Calculations on NiVGe2Si2 (F222) with PBE yield a volume of the unit cell (24 atoms) of 334.3 Å³.

Calculations on PtLiAsO5 (C2/c) with r2SCAN yield a conventional cell volume of 705.9 Å³ and a number of formula units Z of 8.

With r2SCAN, we obtain for MgZnAg2 (Fm-3m) a unit cell volume (16 atoms) of 265.1 Å³ and a volume per atom of 16.57 Å³.

With PET-OMat-S (machine-learned potential), we obtain for Al4Ni2NbTi (Pmm2) a conventional cell volume (Z = 1) of 116.8 Å³.

Calculations on VWS3Se (P3m1) with PBE+D3(BJ) yield a cell volume V (Z = 1) of 105.0 Å³.

With PBEsol, we obtain for Be2Hg2MgTe5 (R3m) a volume of the conventional unit cell (hexagonal axes, 60 atoms) of 1751 Å³ and a volume per atom of 29.19 Å³.

With PET-OMat-S (machine-learned potential), we obtain for Ag2MnPbTe4 (I-42m) a unit-cell volume (Z = 2) of 543.8 Å³.

With r2SCAN, we obtain for La2MnAgN (P4/mmm) a volume of the conventional unit cell of 108.0 Å³, a number of formula units Z of 1 and a volume per atom of 21.59 Å³.

Calculations on Cd8Si8Sb15N (C2) with HSEsol yield a cell volume V of 1773 Å³ and a number of formula units Z of 2.

Calculations on Ga2B2AsPSb2 (Pm) with PET-OMat-S+D3(BJ) (machine-learned potential) yield a volume of the unit cell (Z = 1) of 157.7 Å³.

With HSE06+D3, we obtain for SbSBr (Pnma) a unit cell volume of 302.9 Å³ and a number of formula units Z of 4.

With BEEF-vdW, we obtain for Al3Pd2Co (P4/mmm) a cell volume V of 82.42 Å³, a number of formula units Z of 1 and a volume per atom of 13.74 Å³.

Calculations on Pd13Cu3 (Amm2) with r2SCAN yield a cell volume (32 atoms) of 459.8 Å³.

Calculations on potassium diiodoaurate (C2/m) with PBEsol yield a volume of the conventional unit cell (8 atoms) of 434.5 Å³ and a volume per atom of 54.31 Å³.

Calculations on CoNiCu3Al5 (P4mm) with PBEsol yield a volume of the conventional unit cell of 122.9 Å³, a number of formula units Z of 1 and a volume per atom of 12.29 Å³.

With r2SCAN+rVV10, we obtain for La4BiTe3 (I4/mmm) a volume of the unit cell (Z = 2) of 550.2 Å³.

With SevenNet-l3i5 (machine-learned potential), we obtain for SnCuCl6 (R-3) a unit cell volume (hexagonal axes) of 561.9 Å³ and a number of formula units Z of 3.

With LDA, we obtain for CaBa3S4 (P4/mmm) a volume of the unit cell of 232.0 Å³ and a number of formula units Z of 1.

Calculations on Cu4Ca4SbAs3 (I4mm) with HSE06 yield a unit-cell volume of 495.3 Å³ and a number of atoms in the cell of 24.

With r2SCAN+rVV10, we obtain for B13CN (P21/m) a conventional cell volume of 217.8 Å³, a number of formula units Z of 2 and a volume per atom of 7.260 Å³.

With rev-vdW-DF2, we obtain for Ge2SSe (Pmn21) a unit cell volume of 177.9 Å³, a number of formula units Z of 2 and a volume per atom of 22.23 Å³.

With r2SCAN+rVV10, we obtain for tin telluride (Cmcm) a unit cell volume (8 atoms) of 253.4 Å³.

Calculations on ZnHgS2 (Cm) with r2SCAN yield a cell volume V of 360.2 Å³ and a number of formula units Z of 4.

With HSE06, we obtain for CrSO4F (C2/c) a unit cell volume of 327.0 Å³, a number of atoms in the cell of 28 and a volume per atom of 11.68 Å³.